C5NV3Zr3 (No. 123); r2SCAN; cell volume (12 atoms): 134.0 Å³
galena (PbS) (Fm-3m); PBE; cell volume (8 atoms): 216.3 Å³
Fe5Ga (No. 65); PBEsol; cell volume (Z = 2): 135.7 Å³
K2MgAu9 (Pmm2); PBEsol; cell volume: 250.7 Å³; number of atoms in the cell: 12; volume per atom: 20.89 Å³